With r2SCAN, we obtain for tetragonal La₂Ru₂GaSi (P4mm) a unit-cell volume of 133.3 Å³ and a number of formula units Z of 1. With r2SCAN, we obtain for TiCrB (C2/m) a volume of the conventional unit cell (12 atoms) of 130.7 Å³. With PBEsol, we obtain for LiCu4In (F-43m) a unit cell volume (24 atoms) of 329.2 Å³. Calculations on hexagonal UAgSn (P6₃/mmc) with r2SCAN yield a volume of the unit cell of 133.9 Å³, a number of formula units Z of 2 and a volume per atom of 22.32 Å³. With LDA, we obtain for trigonal GeSi₃ (P3m1) a cell volume (4 atoms) of 81.75 Å³ and a volume per atom of 20.44 Å³. Calculations on orthorhombic GeBi₂Se₂Te₂ (Imm2) with SevenNet-l3i5 (machine-learned potential) yield a cell volume V of 444.0 Å³ and a number of formula units Z of 2. With HISS, we obtain for orthorhombic Ti₃GaC (Cmcm) a volume of the conventional unit cell (20 atoms) of 274.5 Å³. With PBEsol, we obtain for tetragonal InGa₂P₃ (I4̄m2) a unit cell volume of 261.1 Å³ and a number of atoms in the cell of 12. With PET-OMat-S (machine-learned potential), we obtain for trigonal PbSi₅C₆ (P3m1) a cell volume V (Z = 1) of 140.2 Å³. With HSEsol, we obtain for Mo₂GaC MAX phase a unit cell volume (8 atoms) of 102.4 Å³. Calculations on RbLi4Br5 (I-4) with r2SCAN yield a volume of the unit cell of 578.8 Å³ and a number of formula units Z of 2. Calculations on Mg2SiO4 (I-42d) with r2SCAN+D3(BJ)-ATM yield a conventional cell volume (Z = 4) of 304.2 Å³ and a volume per atom of 10.86 Å³. With r2SCAN+rVV10, we obtain for orthorhombic MgInAlS₄ (Imma) a unit cell volume of 564.8 Å³ and a number of formula units Z of 4. Calculations on orthorhombic Cu₂GaSe₃ (Imm2) with r2SCAN yield a unit cell volume of 255.1 Å³, a number of atoms in the cell of 12 and a volume per atom of 21.26 Å³. Calculations on tetragonal RuFe₂Pt (P4/mmm) with SevenNet-0 (machine-learned potential) (remark: not the ground state) yield a conventional cell volume of 54.82 Å³ and a number of atoms in the cell of 4. Calculations on NaCl-type HgSe with PBEsol yield a cell volume (Z = 4) of 182.2 Å³. Calculations on monoclinic AlB₃N₃As (Pm) with rev-vdW-DF2 yield a unit cell volume of 80.78 Å³ and a number of formula units Z of 1. With r2SCAN+SOC, we obtain for orthorhombic Ga₃AlNAs₃ (Pmm2) a unit cell volume of 155.4 Å³, a number of atoms in the cell of 8 and a volume per atom of 19.42 Å³. Calculations on tetragonal Ca₂LuPd₇P₃ (I4̄m2) with r2SCAN yield a conventional cell volume (26 atoms) of 452.6 Å³ and a volume per atom of 17.41 Å³. With PBEsol, we obtain for hexagonal Sc₂Ni₃Ga (P6₃/mmc) a unit cell volume (12 atoms) of 166.7 Å³ and a volume per atom of 13.89 Å³. Calculations on monoclinic LuZrO₃F (P2₁) with r2SCAN yield a volume of the unit cell (12 atoms) of 148.3 Å³. Calculations on tetragonal Ti₄WOsPd₂ (P4/mmm) with PBE yield a unit cell volume (16 atoms) of 250.2 Å³. Calculations on NaCd4As3 (R-3m) with r2SCAN yield a volume of the unit cell (hexagonal axes, 24 atoms) of 589.2 Å³ and a volume per atom of 24.55 Å³. Calculations on orthorhombic Cd₄Se₃S (Pmn2₁) with HSEsol yield a unit cell volume (16 atoms) of 433.0 Å³.